DFT results

Task: estimate the PBEsol result for In$_2$Al$_2$PSb$_3$ (space group Pmm2, #25).
Answer: cell volume 234.3 Å³, number of formula units Z 1 and volume per atom 29.29 Å³

Q: What does PET-MAD-S 1.6 (machine-learned potential) give for Cd$_5$ZnS$_5$Se (space group P3m1, #156)?
A: The conventional cell volume (Z = 1) is 299.0 Å³.